Calculated properties

MnFeGa2 [P4/mmm]; r2SCAN+DMFT at 600 K with a fixed double counting, paramagnetic, with an assumed rate for phonons; ρ(T = 600 K) calculated within DMFT: 161 μΩ cm; thermoelectric power calculated within DMFT at 600 K: -4 uV/K